Computed values

Within r2SCAN, Ti4CN3 (P2/c, monoclinic) is found to have a nearest neighbours (Ti–N) of 2.09 Å and a nearest neighbours (Ti–C) of 2.10 Å.

BiMnNbO5 (P-1) was studied in r2SCAN+U, where its nearest neighbours (Nb–O) equals 1.81 Å, its nearest neighbours (Bi–O) equals 2.10 Å and its nearest neighbours (Mn–O) equals 2.11 Å.

the radium plutonium oxide Ra6PuO8 (Fm-3m, cubic) was studied in r2SCAN+U, where its nearest neighbours (Pu–O) equals 2.28 Å and its nearest neighbours (Ra–O) equals 2.80 Å.

the vanadium molybdenum oxide V2MoO8 (Cm, monoclinic) was studied in r2SCAN+rVV10, where its nearest neighbours (V–O) equals 1.58 Å and its nearest neighbours (Mo–O) equals 1.69 Å.

Within r2SCAN+rVV10, Tl3PS4 (Pnma, orthorhombic) is found to have a nearest neighbours (P–S) of 2.04 Å and a nearest neighbours (Tl–S) of 3.04 Å.

Within r2SCAN+rVV10, NbOICl2 (C2, monoclinic) is found to have a nearest neighbours (Nb–O) of 1.80 Å, a nearest neighbours (Nb–Cl) of 2.29 Å and a nearest neighbours (Nb–I) of 2.65 Å.

Within r2SCAN+rVV10, Ra3AsBr3 (Pm-3m, cubic) is found to have a nearest neighbours (Ra–As) of 3.39 Å and a nearest neighbours (Ra–Br) of 3.39 Å.

ordered La3GeSe0.5S1.5 (C2/m, monoclinic) was studied in r2SCAN+rVV10, where its nearest neighbours (La–Ge) equals 2.97 Å, its nearest neighbours (La–S) equals 2.98 Å and its nearest neighbours (La–Se) equals 3.07 Å.

Within r2SCAN, MgPt4ZnGa2 (R-3m) is found to have a nearest neighbours (Pt–Zn) of 2.56 Å, a nearest neighbours (Pt–Ga) of 2.62 Å and a nearest neighbours (Mg–Pt) of 2.72 Å.

Within r2SCAN, the Ti-Au-Zn compound Ti3Au4Zn2 (C2/m, monoclinic) is found to have a nearest neighbours (Au–Zn) of 2.74 Å and a nearest neighbours (Ti–Au) of 2.74 Å.

the gold gallium chloride AuGa2Cl8 (C2/m, monoclinic) was studied in r2SCAN+rVV10, where its nearest neighbours (Ga–Cl) equals 2.12 Å and its nearest neighbours (Au–Cl) equals 2.45 Å.

ordered Zr0.25Ti0.75As0.5P0.5 (P3m1, trigonal) was studied in r2SCAN, where its nearest neighbours (Ti–P) equals 2.44 Å, its nearest neighbours (Zr–P) equals 2.58 Å and its nearest neighbours (Ti–As) equals 2.64 Å.

the rubidium tin arsenide Rb2SnAs2 (Ibam, orthorhombic) was studied in r2SCAN+rVV10, where its nearest neighbours (Sn–As) equals 2.63 Å and its nearest neighbours (Rb–As) equals 3.52 Å.

Within r2SCAN+rVV10, the thallium gallium aluminum chloride TlGaAl2Cl8 (P-3m1, trigonal) is found to have a nearest neighbours (Al–Cl) of 2.12 Å, a nearest neighbours (Ga–Cl) of 2.99 Å and a nearest neighbours (Tl–Cl) of 3.25 Å.

Within r2SCAN+rVV10, ordered W0.5Mo0.5Te1.5Se0.5 (P-6m2, hexagonal) is found to have a nearest neighbours (W–Se) of 2.57 Å, a nearest neighbours (Mo–Te) of 2.71 Å and a nearest neighbours (W–Te) of 2.71 Å.

RbLaP4O12 (P21, monoclinic) was studied in r2SCAN, where its nearest neighbours (P–O) equals 1.49 Å, its nearest neighbours (La–O) equals 2.45 Å and its nearest neighbours (Rb–O) equals 2.88 Å.

Y4PtPTe2 (P2/m, monoclinic) was studied in r2SCAN+rVV10, where its nearest neighbours (Y–Pt) equals 2.80 Å, its nearest neighbours (Y–P) equals 2.82 Å and its nearest neighbours (Y–Te) equals 3.12 Å.

Within r2SCAN, the Ti-Ni-Ga compound Ti5NiGa4 (P4/mmm, tetragonal) is found to have a nearest neighbours (Ti–Ni) of 2.62 Å, a nearest neighbours (Ga–Ga) of 2.78 Å and a nearest neighbours (Ti–Ti) of 2.78 Å.

Within r2SCAN, YNi2Al (P63/mmc) is found to have a nearest neighbours (Ni–Al) of 2.43 Å and a nearest neighbours (Y–Ni) of 2.77 Å.

Within r2SCAN+rVV10, CuCr2O7·2H2O (P21/c, monoclinic) is found to have a nearest neighbours (O–H) of 0.98 Å, a nearest neighbours (Cr–O) of 1.58 Å and a nearest neighbours (Cu–O) of 1.93 Å.

C13H11N3O (P-1) was studied in r2SCAN+rVV10, where its nearest neighbours (H–N) equals 1.04 Å, its nearest neighbours (C–H) equals 1.08 Å, its nearest neighbours (C–N) equals 1.16 Å, its nearest neighbours (C–O) equals 1.25 Å and its nearest neighbours (C–C) equals 1.39 Å.

Within r2SCAN, CaCuGeO4·H2O (P21/c, monoclinic) is found to have a nearest neighbours (O–H) of 0.99 Å, a nearest neighbours (Ge–O) of 1.74 Å, a nearest neighbours (Cu–O) of 1.91 Å and a nearest neighbours (Ca–O) of 2.31 Å.

Within r2SCAN, Sr5(BO3)3Br (C2221, orthorhombic) is found to have a nearest neighbours (B–O) of 1.37 Å, a nearest neighbours (Sr–O) of 2.38 Å and a nearest neighbours (Sr–Br) of 2.97 Å.

Within r2SCAN+rVV10, CuTeSe4 (P2/c, monoclinic) is found to have a nearest neighbours (Se–Se) of 2.35 Å, a nearest neighbours (Cu–Se) of 2.38 Å and a nearest neighbours (Te–Se) of 2.81 Å.

Within r2SCAN, the Ca-Pd-In compound CaPd4In3 (P4/mmm, tetragonal) is found to have a nearest neighbours (Pd–In) of 2.80 Å and a nearest neighbours (Ca–Pd) of 2.95 Å.

TlH2Cl3 (C2/c, monoclinic) was studied in r2SCAN, where its nearest neighbours (H–Cl) equals 1.36 Å and its nearest neighbours (Tl–Cl) equals 3.09 Å.

FePdF6 (R-3) was studied in r2SCAN+U, where its nearest neighbours (Fe–F) equals 1.94 Å and its nearest neighbours (Pd–F) equals 2.02 Å.

SrNi4Sn6 (I-42m) was studied in r2SCAN, where its nearest neighbours (Ni–Sn) equals 2.51 Å and its nearest neighbours (Sr–Ni) equals 3.36 Å.

LaBO3 (R3m, rhombohedral) was studied in r2SCAN, where its nearest neighbours (B–O) equals 1.37 Å and its nearest neighbours (La–O) equals 2.43 Å.

ZrMoAl (Imma) was studied in r2SCAN, where its nearest neighbours (Mo–Mo) equals 2.63 Å, its nearest neighbours (Mo–Al) equals 2.67 Å and its nearest neighbours (Zr–Al) equals 3.09 Å.

the Zr-Pb-Sn compound Zr5Pb3Sn (P63/mcm, hexagonal) was studied in r2SCAN, where its nearest neighbours (Zr–Sn) equals 2.90 Å, its nearest neighbours (Zr–Pb) equals 3.00 Å and its nearest neighbours (Zr–Zr) equals 3.01 Å.

Within r2SCAN, Sr7CaPd2O12 (R32) is found to have a nearest neighbours (Pd–O) of 2.04 Å, a nearest neighbours (Ca–O) of 2.35 Å and a nearest neighbours (Sr–O) of 2.44 Å.